First-principles data

Crystal	Symmetry	Theory	Result
SnPd$_5$Se$_2$	I4/mmm	r²SCAN+rVV10	elastic constant C$_{11}$ 135 GPa; elastic constant C$_{12}$ 61.9 GPa; elastic constant C$_{13}$ 40.5 GPa; elastic constant C$_{33}$ 61.2 GPa; elastic constant C$_{44}$ 32.4 GPa; elastic constant C$_{66}$ 63.2 GPa
V3Sb(PO4)6	P1	r2SCAN meta-GGA	elastic constant C$_{44}$ 52.6 GPa; elastic constant C$_{55}$ 51.2 GPa; elastic constant C$_{66}$ 63.5 GPa; elastic constant C$_{14}$ -9.0 GPa; elastic constant C$_{15}$ -4.2 GPa; elastic constant C$_{16}$ -3.3 GPa
MoNbTa$_2$B$_4$	Amm2	r2SCAN meta-GGA	elastic constant C$_{44}$ 239 GPa; elastic constant C$_{55}$ 205 GPa; elastic constant C$_{66}$ 263 GPa
C$_{17}$H$_{18}$O$_2$	P2$_1$	r²SCAN+rVV10	elastic constant C$_{46}$ 2.1 GPa
La2Mg4NiIr	Amm2	r2SCAN meta-GGA	elastic constant C$_{44}$ 16.6 GPa; elastic constant C$_{55}$ 35.1 GPa; elastic constant C$_{66}$ 53.7 GPa
Nd4Cu2O7	C2/m	r2SCAN meta-GGA	elastic constant C$_{46}$ -12.8 GPa
Ga$_2$ZnRhSc$_4$	R-3m	r2SCAN meta-GGA	elastic constant C$_{11}$ 170 GPa; elastic constant C$_{12}$ 69.4 GPa; elastic constant C$_{13}$ 51.3 GPa; elastic constant C$_{33}$ 197 GPa; elastic constant C$_{44}$ 39.0 GPa; elastic constant C$_{14}$ -19.8 GPa
ZrCs$_2$IBr$_5$	I4mm	r²SCAN+rVV10	elastic constant C$_{11}$ 26.4 GPa; elastic constant C$_{12}$ 6.0 GPa; elastic constant C$_{13}$ 11.3 GPa; elastic constant C$_{33}$ 21.6 GPa; elastic constant C$_{44}$ 10.6 GPa; elastic constant C$_{66}$ 5.8 GPa